With r2SCAN+rVV10, we obtain for niobium(IV) selenide (NbSe₂) (P-62c) a barrier height for layer gliding of 0.23 meV/Å^2 and a sliding energy barrier (higher value if there are two interlayer gaps) of 0.23 meV/Å^2.
With r2SCAN+rVV10, we obtain for MnGe₂I₆ (P-31m) a barrier height for layer gliding of 1.14 meV/Å^2 and a sliding energy barrier (higher value if there are two interlayer gaps) of 1.14 meV/Å^2.